Simulation summary

derived from AMSET without the carriers' screening of phonons (r2SCAN's bands fitted to HSE06's, with spin-orbit coupling), and from the phonons' Boltzmann equation (r2SCAN) gives La3Cu3BiSb3 (#5) a p-type zT_max at 900 K with κ_lat extrapolated from 300 K of 1.75.